Simulation summary

formula; symmetry; theory; E_f [eV/atom]
RbGaTe2; I4/mcm, No. 140; r2SCAN; -0.85